DFT results

compound & symmetry & method & atomic volume [Å³ per atom] \\
\hline
SmMgCu & P-62m & DFT (r2SCAN) & 22.1 \\